Simulation summary

| formula | theory | remark | result | lab value |
|---|---|---|---|---|
| P63/mmc InGaO3(0001) on C2/c Ta2O5(100) | r2SCAN+rVV10 with HSE06 band edges | - | valence band discontinuity ΔE_v (positive if higher in InGaO3) -0.49 eV; conduction band discontinuity ΔE_c (positive if higher in InGaO3) -1.88 eV | - |
| Pmn21 Cu2ZnSiS4(010) on P-3m1 Pr2O2S(0001) | r2SCAN+rVV10 with HSE06 band edges | 4f levels left out | valence band discontinuity ΔE_v (positive if higher in Cu2ZnSiS4) 0.729 eV; conduction band discontinuity ΔE_c (positive if higher in Cu2ZnSiS4) -0.447 eV | - |
| ZnS(110) [F-43m] covered by RbDyO2(10-14) [R-3m] | r2SCAN+rVV10 with HSE06 band edges | 4f levels left out | valence band discontinuity ΔE_v (positive if higher in RbDyO2) -0.684 eV; conduction band discontinuity ΔE_c (positive if higher in RbDyO2) 0.949 eV | - |
| Ia-3 Y2O3(110) on R3m GeTe(11-20) | r2SCAN+rVV10 with HSE06 band edges | - | valence band discontinuity ΔE_v (positive if higher in Y2O3) -3.34 eV; conduction band discontinuity ΔE_c (positive if higher in Y2O3) 1.63 eV | - |
| BeO(10-10) [P63mc] covered by LaN(100) [Fm-3m] | r2SCAN+rVV10 with HSE06 band edges | - | valence band discontinuity ΔE_v (positive if higher in LaN) 3.77 eV; conduction band discontinuity ΔE_c (positive if higher in LaN) -5.18 eV | - |
| SrZrO3(001) [Pnma] covered by Nd2O2Se(01-11) [P-3m1] | r2SCAN+rVV10 with HSE06 band edges | 4f levels left out | valence band discontinuity ΔE_v (positive if higher in Nd2O2Se) 1.72 eV; conduction band discontinuity ΔE_c (positive if higher in Nd2O2Se) -0.60 eV | - |
| LaAlO3(110) [Pm-3m] covered by Si(110) [Fd-3m] | r2SCAN+rVV10 with HSE06 band edges | - | valence band discontinuity ΔE_v (positive if higher in Si) 4.40 eV; conduction band discontinuity ΔE_c (positive if higher in Si) 0.644 eV | the interface of LaAlO3 with Si: conduction band offset 2.4 eV (LaAlO3's edge is the higher); the interface of Si with LaAlO3: valence band offset 3.2 eV (in size, film, XPS) |
| PbS(100) [Fm-3m] covered by CaO2(001) [I4/mmm] | r2SCAN+rVV10 with HSE06 band edges | - | valence band discontinuity ΔE_v (positive if higher in CaO2) -2.31 eV | - |
| Li2Se(111) [Fm-3m] covered by CaMg2Sb2(10-11) [P-3m1] | r2SCAN+rVV10 with HSE06 band edges | - | valence band discontinuity ΔE_v (positive if higher in CaMg2Sb2) 1.68 eV; conduction band discontinuity ΔE_c (positive if higher in CaMg2Sb2) -0.822 eV | - |
| Pmn21 Cu2MgSiS4(010) on P-3m1 BaMg2As2(0001) | r2SCAN+rVV10 with HSE06 band edges | - | valence band discontinuity ΔE_v (positive if higher in Cu2MgSiS4) -0.829 eV; conduction band discontinuity ΔE_c (positive if higher in Cu2MgSiS4) 0.705 eV | - |
| LaOS(201) [Cmce] covered by TiCoSb(100) [F-43m] | r2SCAN+rVV10 with HSE06 band edges | - | valence band discontinuity ΔE_v (positive if higher in TiCoSb) 0.17 eV; conduction band discontinuity ΔE_c (positive if higher in TiCoSb) -0.95 eV | - |
| BeSe(110) [F-43m] covered by ZnRh2O4(110) [Fd-3m] | r2SCAN+rVV10 with HSE06 band edges | - | valence band discontinuity ΔE_v (positive if higher in ZnRh2O4) -0.611 eV; conduction band discontinuity ΔE_c (positive if higher in ZnRh2O4) -1.01 eV | - |